At the r2SCAN+U level, Cs2Co2O5 (Cmcm) shows a unit cell volume of 796.7 Å³ and a number of formula units Z of 4.
At the r²SCAN level, Ta6Ir2Pt5Sn7 (P1) shows a unit cell volume (20 atoms) of 418.8 Å³.
According to HSE, NiGe2O5 (P-1) has a unit cell volume of 161.8 Å³, a number of atoms in the cell of 16 and a volume per atom of 10.11 Å³.
According to PET-OMat-S+D3(BJ) (machine-learned potential), hafnium zirconium sulfide (Hf3ZrS8) (#12) has a unit cell volume of 517.8 Å³ and a number of formula units Z of 2.
At the r²SCAN level, cerium cobalt carbide (CeCoC2) (#9) shows a unit cell volume of 204.3 Å³ and a number of atoms in the cell of 16.
According to GGA-PBEsol, Pt4Ag3 intermetallic (#146) has a unit cell volume (hexagonal axes, 21 atoms) of 327.1 Å³ and a volume per atom of 15.58 Å³.
At the r2SCAN+rVV10 level, lanthanum nickel antimonide (LaNiSb) (#194) shows a unit cell volume (Z = 2) of 141.0 Å³.
At the optB88-vdW level, Au2SiS3 (#9) shows a unit cell volume of 517.9 Å³ and a number of formula units Z of 4.
According to SCAN, wurtzite CdS (#186) has a unit cell volume of 101.1 Å³, a number of atoms in the cell of 4 and a volume per atom of 25.27 Å³.
According to GGA-PBEsol, Cu2ZnSnSSe3 (#8) has a unit cell volume (Z = 2) of 349.9 Å³ and a volume per atom of 21.87 Å³.
At the r2SCAN+U level, manganese vanadium oxide (MnV2O7) (#11) shows a unit cell volume of 227.8 Å³, a number of atoms in the cell of 20 and a volume per atom of 11.39 Å³.
According to r²SCAN, NiSn4 intermetallic (#123) has a unit cell volume of 118.3 Å³ and a number of formula units Z of 1.
At the r²SCAN level, Ti5CN4 (I4/m) shows a unit cell volume of 192.0 Å³ and a number of atoms in the cell of 20.
According to r2SCAN+rVV10, lanthanum nickel germanide (La3Ni2Ge2) (#71) has a unit cell volume (Z = 2) of 327.2 Å³.
According to SevenNet-0 (machine-learned potential), Ta2O5 (Pbam) has a unit cell volume of 259.9 Å³, a number of formula units Z of 2 and a volume per atom of 18.56 Å³.
At the r2SCAN+rVV10 level, LuPt2CdBi2 intermetallic (#122) shows a unit cell volume (24 atoms) of 568.1 Å³.
At the SevenNet-l3i5 (machine-learned potential) level, TaVMn (Imma) shows a unit cell volume (Z = 4) of 171.3 Å³.
According to WC, ReFeNi intermetallic (#156) (remark: not the ground state) has a unit cell volume of 36.76 Å³ and a number of atoms in the cell of 3.
At the r2SCANh level, Sn15GeS32 (#166) shows a unit cell volume (hexagonal axes) of 3351 Å³ and a number of formula units Z of 3.
According to PBE+D3(BJ), MoPtSe4 (P-6m2) has a unit cell volume (Z = 1) of 120.1 Å³.
According to MACE-MPA-0 (machine-learned potential), CoPd intermetallic (#166) has a unit cell volume (hexagonal axes, Z = 6) of 160.2 Å³.
According to r²SCAN, Co2Ge2Si (#164) has a unit cell volume (5 atoms) of 64.18 Å³.
At the r²SCAN level, FeCo intermetallic (#166) shows a unit cell volume (hexagonal axes) of 69.42 Å³ and a number of formula units Z of 3.
At the r2SCAN+rVV10 level, BaSrAu2As2 (Pnnm) shows a unit cell volume (12 atoms) of 308.8 Å³.